[LDA] Ni6Ge2Si (space group P-62m, No. 189), under biaxial strain of +2% in the (0001) plane: density of states N(E) averaged over approximately E_F ± 0.2 eV = 0.392 states/eV per atom
[r²SCAN] Ti5CuGa3 (space group P6_3/mcm, No. 193) (remark: metallic, and in good metals electrons carry most of the heat): ratio of bulk to shear moduli (K/G) = 1.61, P-wave velocity V_P = 6.12 km/s, v_t = 3.57 km/s, average elastic wave velocity v_m = 3.96 km/s, θ_Debye = 472 K, theoretical minimum κ_L = 1.2 W/mK
[r2SCAN + spin-orbit coupling] antimony trisulfide (space group C2/m, No. 12), electron carriers: S at carrier concentration 1e+18 cm⁻³ and T = 600 K = -582 uV/K, S at carrier concentration 1e+19 cm⁻³ and T = 600 K = -385 uV/K, S at carrier concentration 1e+20 cm⁻³ and T = 600 K = -196 uV/K, S at carrier concentration 1e+21 cm⁻³ and T = 600 K = -46 uV/K
[r²SCAN] CePtH (space group Cmcm): ρλ along the worst axis = 25.2 ×10⁻¹⁶ Ω m², spin polarisation of the current = -28 %
[r²SCAN] Hf2Pt4Zn3 (space group C2/m): absorptive part of the interband relative permittivity at 0.5 eV = 42, absorptive part of the interband relative permittivity at 0.75 eV = 34, absorptive part of the interband relative permittivity at 1 eV = 30, absorptive part of the interband relative permittivity at 1.25 eV = 26, absorptive part of the interband relative permittivity at 1.5 eV = 25, absorptive part of the interband relative permittivity at 2 eV = 25
[r2SCAN+rVV10] K2SbOF5 (space group P3_1, No. 144): D_calc = 3.83 g/cm3, cohesive energy of the solid = 4.00 eV atom⁻¹
[r2SCAN+rVV10 shifted to the HSE06 gap] Sc(NO3)3 (space group P2_1/c, No. 14): long-wavelength refractive index = 1.77, high-frequency dielectric constant = 3.12, refractive index n (λ = 589 nm) = 1.80, birefringence in the long-wavelength limit = 0.116, optical birefringence at 589 nm = 0.122, Abbe number (ν_d) = 33
[PBEsol] Cd2Gd (space group Fd-3m): average volume per atom = 23.5 Å^3/atom
[r2SCAN+rVV10 shifted to the HSE06 gap] YMgScSe4 (space group Imma, No. 74): calculated offset of the absorption onset above the band gap = 0.55 eV, threshold energy for direct absorption of 10 per micrometer = 3.19 eV, absorption coefficient at 589 nm from direct transitions = 0.022 per μm, ideal PCE at 0.5 μm absorber thickness (direct transitions only) = 9.2 %
[r2SCAN+rVV10] BaSrAu (space group C2/m, No. 12): formation energy = -0.52 eV atom⁻¹
[r2SCAN+rVV10] R32 Ni3Se2(10-11) on P63/mmc BaAgSb(10-10): closest atomic contact across the interface = 2.56 angstrom, interface dipole = 0.864 eV
[r²SCAN] Na2FeN2 (space group Ibam): density of states at the Fermi level = 0.093 per eV per atom